CuIn₄ (Pm3̄m)
functional: LDA
cell volume (5 atoms): 125.5 Å³
volume per atom: 25.11 Å³

PbZr3O2 (C2/m)
functional: r2SCAN
cell volume: 407.3 Å³
number of formula units Z: 4

CCl₃F₃Ge (C2/m)
functional: PET-MAD-S 1.6+D3(BJ) (machine-learned potential)
cell volume (32 atoms): 685.9 Å³
volume per atom: 21.43 Å³

NbTi₃Si₄ (Pmmm)
functional: PET-OMAD-S (machine-learned potential)
cell volume: 116.4 Å³
number of formula units Z: 1

Ti₃CN₂ (P2₁/m)
functional: MACE-MPA-0 (machine-learned potential)
cell volume (12 atoms): 116.5 Å³

CaHg (R3̄m)
functional: PET-OMAD-S (machine-learned potential)
cell volume (hexagonal axes): 154.2 Å³
number of formula units Z: 3

Ti₃Nb₂MoB₄ (Amm2)
functional: r2SCAN
cell volume (20 atoms): 237.0 Å³

MgCu2-type BaPt₂
functional: r2SCAN
cell volume: 510.0 Å³
number of formula units Z: 8